- half-Heusler TiCoAs: GGA-PBEsol conventional cell volume 169.8 Å³, number of atoms in the cell 12
- Gd4Te7 (P-4m2, No. 115): r2SCAN+rVV10 volume of the unit cell (11 atoms) 336.5 Å³